Simulation summary

Q: What does r2SCAN give for Pb2DyTaO6 (P21/c)?
A: The cell volume is 585.6 Å³ and the number of formula units Z is 4.

Task: estimate the r2SCAN result for Ca6Au3N (P21/c).
Answer: conventional cell volume 517.4 Å³ and number of formula units Z 2

Task: estimate the MS-PBEl result for CaPdGa6 (P4/mmm) (remark: doubtful: the cell isn't fully relaxed).
Answer: conventional cell volume 151.5 Å³ and number of atoms in the cell 8

Q: What does PBE give for CaTi4O8 (R-3m)?
A: The cell volume V (hexagonal axes) is 517.3 Å³ and the number of atoms in the cell is 39.

Q: What does PET-OMat-S (machine-learned potential) give for Mn5Ga2Si (I4/mmm)?
A: The unit cell volume (Z = 2) is 197.5 Å³.

Q: What does r2SCAN give for Y4ZnInAl2 (R-3m)?
A: The cell volume V (hexagonal axes, 24 atoms) is 577.2 Å³.

Task: estimate the SevenNet-l3i5 (machine-learned potential) result for HfTiO4 (Pc).
Answer: volume of the conventional unit cell 141.4 Å³ and number of atoms in the cell 12

Task: estimate the WC result for MgZn2Se3 (I-4m2).
Answer: unit cell volume (Z = 2) 282.6 Å³

Task: estimate the EAM (force field) result for AgAl (I41/amd).
Answer: volume of the conventional unit cell (Z = 4) 134.1 Å³

Q: What does PET-MAD-S 1.6 (machine-learned potential) give for wurtzite InP (P63mc)?
A: The unit cell volume is 102.9 Å³, the number of formula units Z is 2 and the volume per atom is 25.72 Å³.

Task: estimate the r2SCAN+rVV10 result for Cs2PdSb2 (Cmcm).
Answer: unit cell volume 768.2 Å³ and number of formula units Z 4

Q: What does r2SCAN give for MgNi2In (P4/mmm)?
A: The conventional cell volume is 57.48 Å³, the number of atoms in the cell is 4 and the volume per atom is 14.37 Å³.

Q: What does r2SCAN give for Ag3Bi (P63/mmc)?
A: The unit cell volume is 164.3 Å³, the number of formula units Z is 2 and the volume per atom is 20.54 Å³.

Q: What does r2SCAN give for TiTa2W3Ru3Sn (P4/nmm)?
A: The volume of the unit cell (20 atoms) is 316.8 Å³.

Task: estimate the PET-OMAD-S (machine-learned potential) result for WAlO4 (Pmmm).
Answer: conventional cell volume 122.3 Å³ and number of atoms in the cell 12

Q: What does PBEsol give for Mg4Zr4CuPd7 (Cm)?
A: The volume of the unit cell (Z = 2) is 556.2 Å³ and the volume per atom is 17.38 Å³.